compound	space group	theory	result
Ag$_4$Se$_2$S	C2/m	r2SCAN	interband ε2 (0.5 eV) 6.4; interband ε2 (0.75 eV) 5.8; interband ε2 (1 eV) 6.5; interband ε2 (1.25 eV) 6.1; interband ε2 (1.5 eV) 6.0; interband ε2 (2 eV) 6.6
Sc$_3$ZrRu$_4$	R$\bar{3}$m	r2SCAN	interband ε2 (3 eV) 14; interband ε2 (5 eV) 11
Co$_4$Ga$_3$Ge	P4/mmm	r2SCAN	interband ε2 (3 eV) 9.4; interband ε2 (5 eV) 12
BaCu$_2$Si$_2$	I4/mmm	r2SCAN	interband ε2 (0.5 eV) 22; interband ε2 (0.75 eV) 12; interband ε2 (1 eV) 11; interband ε2 (1.25 eV) 11; interband ε2 (1.5 eV) 11; interband ε2 (2 eV) 10